Simulation summary

At the DFT-r2SCAN level, tetragonal LaAlSiH (No. 109) shows a magnetic moment of 0.00 μB per formula unit.